Calculated properties

AgAu₂Sn₂ [Immm, no. 71] was studied in r²SCAN, where its Ag-site V_zz equals 6.88 ×10²¹ V/m², its Sn-site V_zz equals 3.76 ×10²¹ V/m² and its (V_xx − V_yy)/V_zz at the Sn site equals 0.45.
CsLiReBr₆ [P3̄1c, no. 163] was studied in r²SCAN+rVV10, where its Cs-site V_zz equals -7.20 ×10²¹ V/m², its (V_xx − V_yy)/V_zz at the Cs site equals 0.01, its Cs NQCC (absolute value) equals 0.597 MHz, its Cs NQR frequency ν_NQR (highest line) equals 0.128 MHz, its Li-site V_zz equals 0.011 ×10²¹ V/m² and its (V_xx − V_yy)/V_zz at the Li site equals 0.11.